DFT (r2SCAN) gives RbTlF2 (space group Pmmn) a volume of the conventional unit cell (8 atoms) of 174.6 Å³ and a volume per atom of 21.83 Å³.

DFT (r2SCAN) gives WTa6Ge7 (space group No. 12) a volume of the conventional unit cell (28 atoms) of 491.7 Å³ and a volume per atom of 17.56 Å³.

DFT (r2SCAN) predicts that Ru2ThLa (space group No. 119) has a volume of the conventional unit cell (Z = 4) of 362.7 Å³.

DFT (PBEsol) gives Y3ScO6 (space group P3m1) a volume of the conventional unit cell of 126.6 Å³, a number of atoms in the cell of 10 and a volume per atom of 12.66 Å³.

vdW-DF2 predicts that zinc telluride (space group No. 181) has a volume of the conventional unit cell of 178.6 Å³ and a number of formula units Z of 3.

r2SCAN+rVV10 predicts that YNa2SbSe4 (space group No. 10) has a volume of the conventional unit cell of 202.2 Å³ and a number of formula units Z of 1.

DFT (PBEsol) gives Co6PtFe (space group No. 63) a volume of the conventional unit cell (Z = 4) of 357.3 Å³.

DFT (PBEsol) predicts that Pb4S3Te (space group No. 38) has a volume of the conventional unit cell (16 atoms) of 442.8 Å³.